compound	space group	functional	result
monoclinic Pt4RuIrNi2Si8	Cm, no. 8	SevenNet-0 (machine-learned potential)	unit-cell volume (32 atoms) 456.6 Å³; volume per atom 14.27 Å³
tetragonal SrHfO3 (strontium hafnium oxide)	P4/mbm, no. 127	r2SCAN	unit-cell volume (Z = 2) 136.2 Å³
orthorhombic ordered GaP0.5As0.5	Pmn21, no. 31	PBEsol	unit-cell volume 170.6 Å³; number of atoms in the cell 8; volume per atom 21.33 Å³
tetragonal BaSr(O2)2	P4/mmm, no. 123	HSE06	unit-cell volume 92.22 Å³; number of formula units Z 1
cubic Cs2AgAuCl6	Fm-3m, no. 225	r2SCAN+rVV10	unit-cell volume 1066 Å³; number of atoms in the cell 40
hexagonal PbS (lead monosulfide)	P63/mmc, no. 194	PBE	unit-cell volume (Z = 2) 132.0 Å³
hexagonal Ca2PtGa3	P63/mmc, no. 194	r2SCAN	unit-cell volume (Z = 2) 229.6 Å³
orthorhombic LaNiInGa	Cmmm, no. 65	PBEsol	unit-cell volume 336.8 Å³; number of atoms in the cell 16
rhombohedral Al4Ga3P5As2	R3m, no. 160	PET-OMAD-S (machine-learned potential)	unit-cell volume (hexagonal axes, Z = 3) 882.4 Å³
orthorhombic Cu2SiTe2S	Cmc21, no. 36	r2SCAN	unit-cell volume (Z = 4) 546.7 Å³
orthorhombic AgNCO	Cmcm, no. 63	r2SCAN+rVV10	unit-cell volume (Z = 4) 228.7 Å³
HfZr2WI12	R-3m	LDA	unit-cell volume (hexagonal axes, Z = 3) 2045 Å³; volume per atom 42.60 Å³
orthorhombic Ag2Tl	Cmcm, no. 63	PET-OMAD-S (machine-learned potential)	unit-cell volume (Z = 4) 234.4 Å³
rhombohedral Mg7Hg8TcSe8S8	R3m, no. 160	r2SCAN	unit-cell volume (hexagonal axes, 96 atoms) 2506 Å³; volume per atom 26.10 Å³
orthorhombic KCu2S2	Pnnm, no. 58	r2SCAN	unit-cell volume 240.2 Å³; number of formula units Z 2
orthorhombic Cs3OsO4	Pnma, no. 62	r2SCAN	unit-cell volume (Z = 4) 749.8 Å³
Co3Ni5	P2/m	r2SCAN	unit-cell volume (8 atoms) 84.72 Å³
Zr2NbSnS8	P2/m	r2SCAN+D3(BJ)	unit-cell volume (Z = 1) 263.7 Å³
15R-zinc monosulfide	R3m, no. 160	PBEsol	unit-cell volume (hexagonal axes, Z = 15) 577.4 Å³
monoclinic Ca4IrCu	C2/c, no. 15	r2SCAN	unit-cell volume (24 atoms) 669.6 Å³; volume per atom 27.90 Å³
γ-CuTi-type ZrAg	-	PBE+D3	unit-cell volume (Z = 2) 77.84 Å³
cubic RhAl (rhodium aluminide)	P213, no. 198	r2SCAN	unit-cell volume (8 atoms) 109.8 Å³
tetragonal HgZnS2	I-42d, no. 122	r2SCAN	unit-cell volume 359.7 Å³; number of formula units Z 4
tetragonal Ba2ScTaO6	P4/mmm, no. 123	r2SCAN	unit-cell volume 140.1 Å³; number of formula units Z 1